First-principles data

## SrTiC (P4/nmm, #129)
DFT-r2SCAN results
E_f: -0.23 eV per atom

## AgCu3Bi3 (I4mm, #107)
AM05 results
remark: doubtful: it includes the strain energy of another functional's geometry
E_f: 0.18 eV per atom

## Rh8Al (I4/mmm, #139)
DFT-r2SCAN results
E_f: -0.19 eV per atom

## KTeO2Br (P2_1/m, #11)
DFT-r2SCAN results
E_f: -1.35 eV per atom